Simulation summary

According to DFT-r2SCAN, Li2ZnF4 (Cmmm) has a net moment of 0.00 μB/formula unit.
At the DFT-PBEsol level, Cr5Co (Cmmm) (remark: not the ground state) shows a net moment of 2.22 μB/formula unit.
According to HSEsol, monoclinic Bi<sub>2</sub>IBr (C2/m) has a net moment of 0.00 μB/formula unit.
At the r2SCAN+rVV10 level, rhombohedral LiDySe<sub>2</sub> (R-3m) (remark: 4f moments left out) shows a net moment of 0.00 μB/formula unit.
According to LDA (VWN), trigonal YbMn<sub>2</sub>Sb<sub>2</sub> (P-3m1) (remark: not the ground state) has a net moment of 8.48 μB/formula unit.
At the r2SCAN+rVV10 level, orthorhombic BaGaAsO (Cmcm) shows a net moment of 0.00 μB/formula unit.
At the DFT-PBE level, GaSBr (P42) shows a net moment of 0.00 μB/formula unit.
At the DFT-r2SCAN level, tetragonal LaPdSi (I4<sub>1</sub>md) shows a net moment of 0.00 μB/formula unit.
At the DFT-HSE06 level, triclinic Mg<sub>7</sub>TiV<sub>8</sub>O<sub>16</sub> (P-1) shows a net moment of 0.00 μB/formula unit.
According to DFT-HSE06, orthorhombic La(CN<sub>2</sub>)F (Cmcm) has a net moment of 0.00 μB/formula unit.
At the DFT-PBEsol level, tetragonal Ti<sub>4</sub>Pt<sub>3</sub> (I4/mmm) shows a net moment of 0.00 μB/formula unit.
At the DFT-r2SCAN level, trigonal Nd<sub>6</sub>Ge<sub>2</sub>RuS<sub>14</sub> (P3) (remark: 4f moments left out) shows a net moment of 0.00 μB/formula unit.
At the DFT-PBEsol level, ilmenite-type NaMgCl<sub>3</sub> shows a net moment of 0.00 μB/formula unit.
At the DFT-HSE06 level, tetragonal Cs<sub>2</sub>MoOCl<sub>5</sub> (I4mm) (remark: another spin order may be lower) shows a net moment of 1.00 μB/formula unit.
At the DFT-PBE level, orthorhombic LaC<sub>4</sub> (Pbam) shows a net moment of 0.00 μB/formula unit.
At the r2SCAN+rVV10 level, monoclinic Sr<sub>2</sub>GaSe<sub>4</sub> (P2<sub>1</sub>/c) shows a net moment of 0.00 μB/formula unit.